CuNbO₃ (space group R3̄) by PBE -> unit cell volume (hexagonal axes, Z = 6) 353.7 Å³
K₃LiCuSiAs₃ (space group P2₁/m) by r2SCAN+rVV10 -> unit cell volume (18 atoms) 452.3 Å³, volume per atom 25.13 Å³